Calculated properties

Q: What does rVV10 give for K substituting for Bi in rhombohedral Bi2Se3 [R-3m] (1 in 14)?
A: The substitution energy is 0.09 eV.

Task: estimate the PET-OMat-S (machine-learned potential) result for a bismuth substitutional in alpha-W (1/32 substitution).
Answer: substitution energy 3.95 eV

Q: What does PET-OMat-S (machine-learned potential) give for nitrogen on the carbon site in CRhTi2 [#166] (1/7 substitution)?
A: The substitution energy is -2.01 eV.

Task: estimate the vdW-DF-C09 result for zinc on the germanium site (site 2 of 3) in AgGe4Ni3Y2 [#21] (1/12 substitution) (remark: doubtful: it includes the strain energy of another functional's geometry).
Answer: substitution energy 0.35 eV